We ran r2SCAN+rVV10 on the Si2CN4(100) (Aea2)/Ti(0001) (P63/mmc) interface, which rearranged (remark: an idealized interface; this method failed its lab check) and found that its ion-relaxed inverse interfacial capacitance Ci⁻¹ is -4.0 m²/F and its ΔEOT in the static (relaxed-ion) limit is -1.4 Å.
We ran r2SCAN+rVV10 on P42/nmc ZrO2(101) on monolayer HfS2 (remark: it rests on a soft mode; an idealized interface; this method failed its lab check) and found that its ion-relaxed inverse interfacial capacitance Ci⁻¹ is 5.2 m²/F and its ΔEOT in the static (relaxed-ion) limit is 1.8 Å.